Calculated properties

r2SCAN+rVV10 gives C₂₄H₃₂CuN₈O₄S₂ in No. 2 an electric field gradient (EFG) V_zz at copper nuclei of -11.3 ×10²¹ V/m², an asymmetry parameter η of the Cu EFG tensor of 0.39, a magnitude of C_Q(Cu) of 60.1 MHz, a frequency of the uppermost Cu NQR line of 30.8 MHz, an electric field gradient (EFG) V_zz at sulfur nuclei of 21.3 ×10²¹ V/m² and an asymmetry parameter η of the S EFG tensor of 0.06.
r²SCAN gives W₂CrB₂ in No. 127 an electric field gradient (EFG) V_zz at boron nuclei of 0.28 ×10²¹ V/m², an asymmetry parameter η of the B EFG tensor of 0.62, a magnitude of C_Q(B) of 0.270 MHz and a frequency of the uppermost B NQR line of 0.144 MHz.
r2SCAN+U+rVV10 predicts that KNaFe₂I₈ in No. 12 has an electric field gradient (EFG) V_zz at potassium nuclei of -1.00 ×10²¹ V/m², an asymmetry parameter η of the K EFG tensor of 0.95, a magnitude of C_Q(K) of 1.45 MHz, a frequency of the uppermost K NQR line of 0.828 MHz, an electric field gradient (EFG) V_zz at sodium nuclei of -0.132 ×10²¹ V/m² and an asymmetry parameter η of the Na EFG tensor of 0.91.
r2SCAN+rVV10 predicts that C₁₄H₁₄CoN₂O₈ in No. 2 has an electric field gradient (EFG) V_zz at nitrogen nuclei of 4.81 ×10²¹ V/m², an asymmetry parameter η of the N EFG tensor of 0.29, a magnitude of C_Q(N) of 2.38 MHz, a frequency of the uppermost N NQR line of 1.96 MHz, an electric field gradient (EFG) V_zz at cobalt nuclei of -13.0 ×10²¹ V/m² and an asymmetry parameter η of the Co EFG tensor of 0.65.